Simulation summary

Task: estimate the r2SCAN result for Sc3MnC3 (space group Cmcm).
Answer: logarithmic derivative of the magnetic moment with respect to volume 5.57 and K 130 GPa

Q: What does r2SCAN give for V5Ge (space group Cmmm)?
A: The logarithmic derivative of the magnetic moment with respect to volume is 15.9 and the K is 170 GPa.

Task: estimate the r2SCAN result for Ti4Rh2In5 (space group P2/m).
Answer: logarithmic derivative of the magnetic moment with respect to volume -1.70 and K 108 GPa

Q: What does r2SCAN give for FeRuIr4 (space group Pmmm)?
A: The logarithmic derivative of the magnetic moment with respect to volume is 1.06 and the K is 321 GPa.

Task: estimate the r2SCAN result for Ta3Se4 (space group C2/m).
Answer: logarithmic derivative of the magnetic moment with respect to volume 6.17 and K 97.5 GPa

Q: What does r2SCAN+U give for CaV4O8 (space group C2/m)?
A: The logarithmic derivative of the magnetic moment with respect to volume is 0.20 and the K is 82.5 GPa.

Q: What does r2SCAN give for BaLaSi (space group Pnma)?
A: The logarithmic derivative of the magnetic moment with respect to volume is 1.39 and the K is 35.2 GPa.

Task: estimate the r2SCAN result for Sc2ZrPd (space group P4/mmm).
Answer: logarithmic derivative of the magnetic moment with respect to volume 4.07 and K 83.4 GPa

Q: What does r2SCAN give for Sr5Cu2Zn (space group I4/mcm)?
A: The logarithmic derivative of the magnetic moment with respect to volume is -0.95 and the K is 23.0 GPa.

Task: estimate the r2SCAN result for LaNi5H7 (space group P63mc).
Answer: logarithmic derivative of the magnetic moment with respect to volume 1.57 and K 133 GPa

Task: estimate the r2SCAN result for Ni5Pt6Ga (space group Cmmm).
Answer: logarithmic derivative of the magnetic moment with respect to volume 0.76 and K 228 GPa

Q: What does r2SCAN+U give for Ba3Bi2FeO9 (space group P-3m1)?
A: The logarithmic derivative of the magnetic moment with respect to volume is 0.07 and the K is 133 GPa.